First-principles data

SrCu0.25Ag0.75As (space group P6_3/mmc), substitutionally disordered alloy by HSE => calculated gap bowing -0.16 eV
BiSbTe3 (space group R-3m), substitutionally disordered alloy by HSE => calculated gap bowing 0.12 eV
PbSe0.886Te0.114 (space group Fm-3m), substitutionally disordered alloy by HSE => calculated gap bowing 0.02 eV